{"formula": "Zr2TiAs2", "sg": "P4/mbm", "xc": "r2SCAN meta-GGA", "states at the Fermi level per eV per atom of its element (Zr 4d)": 0.34, "states at the Fermi level per eV per atom of its element (Ti 3d)": 0.88, "states at the Fermi level per eV per atom of its element (As 4s)": 0.008, "states at the Fermi level per eV per atom of its element (As 4p)": 0.066}
{"formula": "intermetallic Ca3Pd3Cu", "sg": "Cmcm, #63", "xc": "r2SCAN meta-GGA", "states at the Fermi level per eV per atom of its element (Ca 3d)": 0.30, "states at the Fermi level per eV per atom of its element (Pd 4d)": 0.14, "states at the Fermi level per eV per atom of its element (Cu 3d)": 0.12}
{"formula": "PaHCl2", "sg": "P6_3/mmc, #194", "xc": "r²SCAN+rVV10", "states at the Fermi level per eV per atom of its element (Pa 6d)": 0.051, "states at the Fermi level per eV per atom of its element (Pa 5f)": 0.089, "states at the Fermi level per eV per atom of its element (H 1s)": 0.00, "states at the Fermi level per eV per atom of its element (Cl 3p)": 0.002}
{"formula": "GaTi2V2S8", "sg": "Imm2", "xc": "r2SCAN meta-GGA", "states at the Fermi level per eV per atom of its element (Ga 4s)": 0.004, "states at the Fermi level per eV per atom of its element (Ga 4p)": 0.003, "states at the Fermi level per eV per atom of its element (Ti 3d)": 0.10, "states at the Fermi level per eV per atom of its element (V 3d)": 0.17, "states at the Fermi level per eV per atom of its element (S 3p)": 0.015}
{"formula": "intermetallic Sc2ZrPt2", "sg": "P4/mbm, #127", "xc": "r2SCAN meta-GGA", "states at the Fermi level per eV per atom of its element (Sc 3d)": 0.88, "states at the Fermi level per eV per atom of its element (Zr 4d)": 1.46, "states at the Fermi level per eV per atom of its element (Pt 5d)": 0.18}
{"formula": "La3Pt2Ge3", "sg": "Cmcm", "xc": "r2SCAN meta-GGA", "states at the Fermi level per eV per atom of its element (La 5d)": 0.27, "states at the Fermi level per eV per atom of its element (La 4f)": 0.052, "states at the Fermi level per eV per atom of its element (Pt 5d)": 0.17, "states at the Fermi level per eV per atom of its element (Ge 4s)": 0.008, "states at the Fermi level per eV per atom of its element (Ge 4p)": 0.29}
{"formula": "tantalum nickel boride (Ta3NiB3)", "sg": "Cmcm, #63", "xc": "r2SCAN meta-GGA", "states at the Fermi level per eV per atom of its element (Ta 5d)": 0.63, "states at the Fermi level per eV per atom of its element (Ni 3d)": 0.88, "states at the Fermi level per eV per atom of its element (B 2p)": 0.12}
{"formula": "intermetallic Ca5Al", "sg": "Cmmm, #65", "xc": "r2SCAN meta-GGA", "states at the Fermi level per eV per atom of its element (Ca 3d)": 0.58, "states at the Fermi level per eV per atom of its element (Al 3p)": 0.52}
{"formula": "intermetallic VFeAl12", "sg": "Amm2, #38", "xc": "r2SCAN meta-GGA", "states at the Fermi level per eV per atom of its element (V 3d)": 1.03, "states at the Fermi level per eV per atom of its element (Fe 3d)": 0.63, "states at the Fermi level per eV per atom of its element (Al 3p)": 0.16}
{"formula": "intermetallic Ti3Nb3Sn2", "sg": "R32, #155", "xc": "r2SCAN meta-GGA", "states at the Fermi level per eV per atom of its element (Ti 3d)": 1.46, "states at the Fermi level per eV per atom of its element (Nb 4d)": 1.42, "states at the Fermi level per eV per atom of its element (Sn 5s)": 0.023, "states at the Fermi level per eV per atom of its element (Sn 5p)": 0.27}
{"formula": "Sr2Pt3AgGe4", "sg": "P-4m2", "xc": "r2SCAN meta-GGA", "states at the Fermi level per eV per atom of its element (Sr 4d)": 0.41, "states at the Fermi level per eV per atom of its element (Pt 5d)": 0.30, "states at the Fermi level per eV per atom of its element (Ag 4d)": 0.10, "states at the Fermi level per eV per atom of its element (Ge 4s)": 0.041, "states at the Fermi level per eV per atom of its element (Ge 4p)": 0.48}
{"formula": "CaPd3V4O12", "sg": "R-3", "xc": "r²SCAN+U", "states at the Fermi level per eV per atom of its element (Ca 3d)": 0.009, "states at the Fermi level per eV per atom of its element (Pd 4d)": 0.22, "states at the Fermi level per eV per atom of its element (V 3d)": 0.056, "states at the Fermi level per eV per atom of its element (O 2p)": 0.033}
{"formula": "Ru5Mg2GeSi2", "sg": "P4/mbm, #127", "xc": "r2SCAN meta-GGA", "states at the Fermi level per eV per atom of its element (Ru 4d)": 0.73, "states at the Fermi level per eV per atom of its element (Ge 4s)": 0.011, "states at the Fermi level per eV per atom of its element (Ge 4p)": 0.14, "states at the Fermi level per eV per atom of its element (Si 3p)": 0.11}
{"formula": "intermetallic Ag6GaSn", "sg": "P4/mmm, #123", "xc": "r2SCAN meta-GGA", "states at the Fermi level per eV per atom of its element (Ag 4d)": 0.056, "states at the Fermi level per eV per atom of its element (Ga 4s)": 0.12, "states at the Fermi level per eV per atom of its element (Ga 4p)": 0.55, "states at the Fermi level per eV per atom of its element (Sn 5s)": 0.093, "states at the Fermi level per eV per atom of its element (Sn 5p)": 0.64}
{"formula": "intermetallic Y3Al2Sn4", "sg": "C2/m, #12", "xc": "r2SCAN meta-GGA", "states at the Fermi level per eV per atom of its element (Y 4d)": 0.56, "states at the Fermi level per eV per atom of its element (Al 3p)": 0.16, "states at the Fermi level per eV per atom of its element (Sn 5s)": 0.017, "states at the Fermi level per eV per atom of its element (Sn 5p)": 0.21}
{"formula": "LaIn2SnTe4", "sg": "P2/m", "xc": "r²SCAN+rVV10", "states at the Fermi level per eV per atom of its element (La 5d)": 0.52, "states at the Fermi level per eV per atom of its element (La 4f)": 0.059, "states at the Fermi level per eV per atom of its element (In 5s)": 0.64, "states at the Fermi level per eV per atom of its element (In 5p)": 0.054, "states at the Fermi level per eV per atom of its element (Sn 5s)": 0.13, "states at the Fermi level per eV per atom of its element (Sn 5p)": 0.21}
{"formula": "intermetallic HfTa8Nb2", "sg": "C2/m, #12", "xc": "r2SCAN meta-GGA", "states at the Fermi level per eV per atom of its element (Hf 5d)": 1.23, "states at the Fermi level per eV per atom of its element (Ta 5d)": 1.12, "states at the Fermi level per eV per atom of its element (Nb 4d)": 1.12}
{"formula": "intermetallic Sc4NiRu2Sn", "sg": "R-3m, #166", "xc": "r2SCAN meta-GGA", "states at the Fermi level per eV per atom of its element (Sc 3d)": 0.30, "states at the Fermi level per eV per atom of its element (Ni 3d)": 0.35, "states at the Fermi level per eV per atom of its element (Ru 4d)": 0.40, "states at the Fermi level per eV per atom of its element (Sn 5s)": 0.046, "states at the Fermi level per eV per atom of its element (Sn 5p)": 0.22}
{"formula": "gallium titanium selenide (GaTiSe3)", "sg": "P2_1/m, #11", "xc": "r²SCAN+rVV10", "states at the Fermi level per eV per atom of its element (Ga 4s)": 0.023, "states at the Fermi level per eV per atom of its element (Ga 4p)": 0.013, "states at the Fermi level per eV per atom of its element (Ti 3d)": 0.65, "states at the Fermi level per eV per atom of its element (Se 4p)": 0.038}
{"formula": "indium zirconium sulfide (InZrS2)", "sg": "P-3m1, #164", "xc": "r2SCAN meta-GGA", "states at the Fermi level per eV per atom of its element (In 5s)": 0.078, "states at the Fermi level per eV per atom of its element (In 5p)": 0.54, "states at the Fermi level per eV per atom of its element (Zr 4d)": 0.77, "states at the Fermi level per eV per atom of its element (S 3p)": 0.096}
{"formula": "Ru5Hf2B2As", "sg": "P4/mbm, #127", "xc": "r2SCAN meta-GGA", "states at the Fermi level per eV per atom of its element (Hf 5d)": 0.27, "states at the Fermi level per eV per atom of its element (Ru 4d)": 0.35, "states at the Fermi level per eV per atom of its element (B 2p)": 0.088, "states at the Fermi level per eV per atom of its element (As 4s)": 0.036, "states at the Fermi level per eV per atom of its element (As 4p)": 0.085}
{"formula": "molybdenum iron silicide (Mo12FeSi3)", "sg": "Pmmm, #47", "xc": "r2SCAN meta-GGA", "states at the Fermi level per eV per atom of its element (Mo 4d)": 0.50, "states at the Fermi level per eV per atom of its element (Fe 3d)": 0.74, "states at the Fermi level per eV per atom of its element (Si 3p)": 0.12}
{"formula": "intermetallic LaScAu2Ga2", "sg": "P-3m1, #164", "xc": "r2SCAN meta-GGA", "states at the Fermi level per eV per atom of its element (La 5d)": 0.67, "states at the Fermi level per eV per atom of its element (La 4f)": 0.062, "states at the Fermi level per eV per atom of its element (Sc 3d)": 0.43, "states at the Fermi level per eV per atom of its element (Au 5d)": 0.069, "states at the Fermi level per eV per atom of its element (Ga 4s)": 0.011, "states at the Fermi level per eV per atom of its element (Ga 4p)": 0.29}
{"formula": "barium iridate", "sg": "P6_3mc, #186", "xc": "r2SCAN meta-GGA", "states at the Fermi level per eV per atom of its element (Ba 5d)": 0.054, "states at the Fermi level per eV per atom of its element (Ir 5d)": 1.22, "states at the Fermi level per eV per atom of its element (O 2p)": 0.37}
{"formula": "PrRh6Ge4", "sg": "P-6m2", "xc": "r2SCAN meta-GGA", "states at the Fermi level per eV per atom of its element (Pr 5d)": 0.34, "states at the Fermi level per eV per atom of its element (Rh 4d)": 0.43, "states at the Fermi level per eV per atom of its element (Ge 4s)": 0.046, "states at the Fermi level per eV per atom of its element (Ge 4p)": 0.14}
{"formula": "intermetallic EuMgPd", "sg": "Pnma, #62", "xc": "r2SCAN meta-GGA", "states at the Fermi level per eV per atom of its element (Eu 5d)": 0.60, "states at the Fermi level per eV per atom of its element (Eu 4f)": 0.49, "states at the Fermi level per eV per atom of its element (Pd 4d)": 0.11}
{"formula": "Sc4S", "sg": "R-3m", "xc": "r2SCAN meta-GGA", "states at the Fermi level per eV per atom of its element (Sc 3d)": 0.79, "states at the Fermi level per eV per atom of its element (S 3p)": 0.030}
{"formula": "intermetallic Cu5Au2Zn", "sg": "I4/mmm, #139", "xc": "r2SCAN meta-GGA", "states at the Fermi level per eV per atom of its element (Cu 3d)": 0.096, "states at the Fermi level per eV per atom of its element (Au 5d)": 0.080, "states at the Fermi level per eV per atom of its element (Zn 3d)": 0.008}
{"formula": "LaAgGa3", "sg": "I4mm", "xc": "r2SCAN meta-GGA", "states at the Fermi level per eV per atom of its element (La 5d)": 0.50, "states at the Fermi level per eV per atom of its element (La 4f)": 0.084, "states at the Fermi level per eV per atom of its element (Ag 4d)": 0.053, "states at the Fermi level per eV per atom of its element (Ga 4s)": 0.051, "states at the Fermi level per eV per atom of its element (Ga 4p)": 0.23}
{"formula": "strontium platinum boride (SrPt6B2)", "sg": "P6/mmm, #191", "xc": "r2SCAN meta-GGA", "states at the Fermi level per eV per atom of its element (Sr 4d)": 0.068, "states at the Fermi level per eV per atom of its element (Pt 5d)": 0.29, "states at the Fermi level per eV per atom of its element (B 2p)": 0.13}
{"formula": "intermetallic EuNi2", "sg": "Fd-3m, #227", "xc": "r2SCAN meta-GGA", "states at the Fermi level per eV per atom of its element (Eu 5d)": 0.39, "states at the Fermi level per eV per atom of its element (Eu 4f)": 1.01, "states at the Fermi level per eV per atom of its element (Ni 3d)": 0.92}
{"formula": "barium aluminum tin telluride (Ba2AlSnTe5)", "sg": "Cmc2_1, #36", "xc": "r²SCAN+rVV10", "states at the Fermi level per eV per atom of its element (Ba 5d)": 0.11, "states at the Fermi level per eV per atom of its element (Al 3p)": 0.065, "states at the Fermi level per eV per atom of its element (Sn 5s)": 0.67, "states at the Fermi level per eV per atom of its element (Sn 5p)": 0.14, "states at the Fermi level per eV per atom of its element (Te 5s)": 0.006, "states at the Fermi level per eV per atom of its element (Te 5p)": 0.38}